Task: estimate the a learned potential, on slabs that it relaxed and DFT didn't result for VSiAs (space group Pnma, no. 62).
Answer: weighted surface energy ⟨γ⟩ from the Wulff construction (slabs optimised with an ML potential, not with DFT) 1.82 J/m², relative area of the predominant {hkl} family on the equilibrium crystal shape (ECS), from MLIP-optimized slabs without DFT reoptimization 25 %, Wulff shape flatness (MLIP-relaxed slabs, no DFT relaxation) 1.07, Wulff shape elongation (MLIP-relaxed slabs, no DFT relaxation) 1.03 and Wulff particle sphericity Ψ (surface slabs relaxed by a machine-learning force field, not DFT) 0.96